When La₈PtGe₅ (I-4) is calculated with r²SCAN, the unit-cell parameter a is 9.258 angstrom and the c-axis length is 9.555 angstrom.
We ran r²SCAN on Be₃ZnSTe₃ (R3m) and found that its B_0 is 63 GPa.